## rhombohedral Sr₂Mg₃Zn intermetallic in R3̄m, no. 166
r2SCAN results
distance to the convex hull: 41 meV per atom
cohesive energy of the solid: 1.80 eV/atom
DOS at the Fermi level: 0.75 per eV per atom
Sommerfeld constant without mass enhancement: 10.62 mJ/(mol K²)
mass density: 3.00 g/cm3

## MoPd12Sn3 in P4/mmm
r2SCAN results
distance to the convex hull: 30 meV per atom
cohesive energy of the solid: 4.40 eV/atom
DOS at the Fermi level: 0.33 per eV per atom
Sommerfeld constant without mass enhancement: 12.3 mJ/(mol K²)
mass density: 11.39 g/cm3
heat of formation with spin-orbit effects included: -0.362 eV/atom

## orthorhombic CoBiS (cobalt bismuth sulfide) in Pmn2₁, no. 31
PBEsol+DMFT results
electronic specific-heat coefficient γ: 3.174 mJ/(mol K²)

## orthorhombic Sr₃Mn₂Sn₇ intermetallic in Cmmm, no. 65
r2SCAN results
distance to the convex hull: 64 meV per atom
cohesive energy of the solid: 3.29 eV/atom
DOS at the Fermi level: 0.36 per eV per atom
Sommerfeld constant without mass enhancement: 10.2 mJ/(mol K²)
mass density: 5.96 g/cm3
heat of formation with spin-orbit effects included: -0.405 eV/atom

## AcTe3 in Cmcm
r2SCAN+rVV10, harmonic results
ratio of the frequencies just above and just below the lowest phonon gap in r2SCAN (1 for a gapless spectrum): 1
zero-point energy (ZPE) calculated with r2SCAN: 16.6 meV per atom
S_vib(298 K, r2SCAN): 190.4 J/(mol K)

## hexagonal Y₅Ni₃ intermetallic in P6₃/mcm, no. 193
r2SCAN results
distance to the convex hull: 87 meV per atom
cohesive energy of the solid: 4.52 eV/atom
DOS at the Fermi level: 0.96 per eV per atom
Sommerfeld constant without mass enhancement: 18.08 mJ/(mol K²)
mass density: 5.70 g/cm3

## orthorhombic ScAu₂In₂ intermetallic in Pmmn, no. 59
r2SCAN results
distance to the convex hull: 31 meV per atom
cohesive energy of the solid: 3.70 eV/atom
DOS at the Fermi level: 0.27 per eV per atom
Sommerfeld constant without mass enhancement: 3.15 mJ/(mol K²)
mass density: 10.24 g/cm3
heat of formation with spin-orbit effects included: -0.589 eV/atom

## Co2Ni2CuRu2 in Pm
PBEsol+DMFT results
electronic specific-heat coefficient γ: 57.820 mJ/(mol K²)